Sc2AgAl (space group P4/mmm); r²SCAN+rVV10; unit cell volume 78.08 Å³; number of atoms in the cell 4; volume per atom 19.52 Å³
RuPdGe2 (space group P2_1, No. 4); GGA-PBEsol; unit cell volume 115.3 Å³; number of atoms in the cell 8; volume per atom 14.41 Å³